Computed values

1. trigonal NiAs₂O₆ (space group P3̄1m): r2SCAN+U lattice vibrational free energy at 50 K 84 meV atom⁻¹, lattice vibrational free energy at 100 K 83 meV atom⁻¹, lattice vibrational free energy at 200 K 77 meV atom⁻¹, lattice vibrational free energy at 298 K 66 meV atom⁻¹, lattice vibrational free energy at 600 K -1 meV atom⁻¹, lattice vibrational free energy at 1000 K -143 meV atom⁻¹
2. monoclinic V(SeO₃)₂ (space group P2₁/c): r2SCAN+U lattice vibrational free energy at 50 K 71 meV atom⁻¹, lattice vibrational free energy at 100 K 69 meV atom⁻¹, lattice vibrational free energy at 200 K 59 meV atom⁻¹, lattice vibrational free energy at 298 K 42 meV atom⁻¹, lattice vibrational free energy at 600 K -44 meV atom⁻¹, lattice vibrational free energy at 1000 K -214 meV atom⁻¹
3. rhombohedral MgSn(BO₃)₂ (space group R3̄): r²SCAN lattice vibrational free energy at 50 K 103 meV atom⁻¹, lattice vibrational free energy at 100 K 103 meV atom⁻¹, lattice vibrational free energy at 200 K 98 meV atom⁻¹, lattice vibrational free energy at 298 K 87 meV atom⁻¹, lattice vibrational free energy at 600 K 26 meV atom⁻¹, lattice vibrational free energy at 1000 K -105 meV atom⁻¹
4. orthorhombic ZnCoPdO₄ (space group Imma): r2SCAN+U lattice vibrational free energy at 50 K 66 meV atom⁻¹, lattice vibrational free energy at 100 K 65 meV atom⁻¹, lattice vibrational free energy at 200 K 57 meV atom⁻¹, lattice vibrational free energy at 298 K 42 meV atom⁻¹, lattice vibrational free energy at 600 K -41 meV atom⁻¹, lattice vibrational free energy at 1000 K -207 meV atom⁻¹